DFT results

Compound	Space group	Functional	Remark	Net moment [μB/atom]
Pr<sub>2</sub>ThS<sub>5</sub>	#62	r2SCAN	4f moments left out	0.00